{"formula": "argyrodite Li₆O(PO₄)Cl", "xc": "r²SCAN", "cell volume per atom [Å3/atom]": 10.6}